Simulation summary

UH2Cl2 (space group R-3m, No. 166) by r2SCAN+rVV10 → U local moment 1.58 μB
A-site-ordered perovskite BaLaCo2O6 (space group P4/mmm) by DFT-r2SCAN → Co local moment 1.98 μB
Pd3CoCs2F12 (space group P-1, No. 2) by r2SCAN+U → Co local moment 2.61 μB
MnCdKCl6 (space group C2/c, No. 15) by r2SCAN+U+rVV10 → Mn local moment 3.79 μB
TcLiBr6 (space group C2/m, No. 12) by r2SCAN+rVV10 → Tc local moment 1.79 μB
Cs2PdPu3O12 (space group R-3) by r2SCAN+U → Pd local moment 0.05 μB, Pu local moment 1.97 μB
CuCo6Ti5 (space group Immm, No. 71) by DFT-r2SCAN → Cu local moment -0.15 μB
Ni4Pt4Cu (space group I4/mmm) by DFT-r2SCAN → Ni local moment 0.94 μB, Pt local moment 0.35 μB, Cu local moment 0.09 μB
PuAc2Cs2O6 (space group C2/m, No. 12) by DFT-r2SCAN → Pu local moment 3.56 μB
MoVTeSe3 (space group P3m1, No. 156) by r2SCAN+rVV10 → V local moment 1.11 μB
BaCa2La (space group R3m) by DFT-r2SCAN → Ba local moment 0.26 μB, La local moment 0.13 μB
Ni2HfB4 (space group Immm, No. 71) by DFT-r2SCAN → Ni local moment 0.15 μB
Ga3Mn2 (space group P-3m1, No. 164) by DFT-r2SCAN → Mn local moment 3.38 μB
C12H12CuN8 (space group P-1, No. 2) by r2SCAN+rVV10 → Cu local moment 0.59 μB
Ta2Mn2Ba6Na2O17 (space group P-3m1, No. 164) by r2SCAN+U → Mn local moment 1.53 μB
potassium hexafluorotechnetate(IV) (K2TcF6) (space group P4_2/mnm, No. 136) by DFT-r2SCAN → Tc local moment 1.74 μB